- SrPtCuGa5 (space group Imm2): DFT-r2SCAN distance to the convex hull 48 meV/atom, energy of cohesion 3.68 eV atom⁻¹, total density of states (TDOS) at EF 0.28 per eV per atom, Sommerfeld constant without mass enhancement 5.28 mJ/(mol K²), mass per unit volume 7.87 g/cm3, ΔHf (incl. SOC) -0.483 eV atom⁻¹
- orthorhombic WFe3 (space group #71): DFT-r2SCAN distance to the convex hull 126 meV/atom, energy of cohesion 5.36 eV atom⁻¹, total density of states (TDOS) at EF 0.49 per eV per atom, Sommerfeld constant without mass enhancement 4.64 mJ/(mol K²), mass per unit volume 11.65 g/cm3, ΔHf (incl. SOC) 0.131 eV atom⁻¹
- orthorhombic Ca2Zn2Ge3 (space group #63): DFT-r2SCAN distance to the convex hull 63 meV/atom, energy of cohesion 3.15 eV atom⁻¹, total density of states (TDOS) at EF 0.23 per eV per atom, Sommerfeld constant without mass enhancement 3.78 mJ/(mol K²), mass per unit volume 5.03 g/cm3
- orthorhombic Ba6AgIn5 (space group #65): DFT-r2SCAN distance to the convex hull 54 meV/atom, energy of cohesion 2.73 eV atom⁻¹, total density of states (TDOS) at EF 0.68 per eV per atom, Sommerfeld constant without mass enhancement 19.1 mJ/(mol K²), mass per unit volume 5.48 g/cm3
- trigonal Te2Se (space group #164): r²SCAN+rVV10 distance to the convex hull 83 meV/atom, energy of cohesion 2.51 eV atom⁻¹, total density of states (TDOS) at EF 0.29 per eV per atom, Sommerfeld constant without mass enhancement 2.04 mJ/(mol K²), mass per unit volume 6.53 g/cm3, ΔHf (incl. SOC) 0.064 eV atom⁻¹
- monoclinic SrCaY2S4 (space group #10): DFT-r2SCAN distance to the convex hull 35 meV/atom, energy of cohesion 5.32 eV atom⁻¹, total density of states (TDOS) at EF 0.34 per eV per atom, Sommerfeld constant without mass enhancement 6.48 mJ/(mol K²), mass per unit volume 3.94 g/cm3
- Zn5Ga3 (space group Cmmm): DFT-r2SCAN distance to the convex hull 79 meV/atom, energy of cohesion 1.91 eV atom⁻¹, total density of states (TDOS) at EF 0.28 per eV per atom, Sommerfeld constant without mass enhancement 5.20 mJ/(mol K²), mass per unit volume 7.22 g/cm3
- LaYMn2Si2C (space group Cm): DFT-r2SCAN distance to the convex hull 25 meV/atom, energy of cohesion 5.08 eV atom⁻¹, total density of states (TDOS) at EF 0.21 per eV per atom, Sommerfeld constant without mass enhancement 3.50 mJ/(mol K²), mass per unit volume 5.44 g/cm3
- orthorhombic UOsB4 (space group #65): DFT-r2SCAN distance to the convex hull 0.0 meV/atom, energy of cohesion 6.92 eV atom⁻¹, total density of states (TDOS) at EF 0.45 per eV per atom, Sommerfeld constant without mass enhancement 6.36 mJ/(mol K²), mass per unit volume 12.7 g/cm3, ΔHf (incl. SOC) -0.549 eV atom⁻¹
- tetragonal Y3Ir5B2 (space group #127): DFT-r2SCAN distance to the convex hull 62 meV/atom, energy of cohesion 6.83 eV atom⁻¹, total density of states (TDOS) at EF 0.23 per eV per atom, Sommerfeld constant without mass enhancement 5.5 mJ/(mol K²), mass per unit volume 13.16 g/cm3, ΔHf (incl. SOC) -0.773 eV atom⁻¹
- monoclinic Hf2RhGa3 (space group #8): DFT-r2SCAN distance to the convex hull 62 meV/atom, energy of cohesion 5.09 eV atom⁻¹, total density of states (TDOS) at EF 0.46 per eV per atom, Sommerfeld constant without mass enhancement 6.48 mJ/(mol K²), mass per unit volume 10.98 g/cm3, ΔHf (incl. SOC) -0.644 eV atom⁻¹
- gamma-Mo4O11 (space group #62): DFT-r2SCAN distance to the convex hull 0.0 meV/atom, energy of cohesion 5.69 eV atom⁻¹, total density of states (TDOS) at EF 0.11 per eV per atom, Sommerfeld constant without mass enhancement 4.1 mJ/(mol K²), mass per unit volume 4.07 g/cm3 [observed: Mo4O11 (γ): Sommerfeld coefficient 2.59 mJ/(mol K²) (low-temperature specific heat)]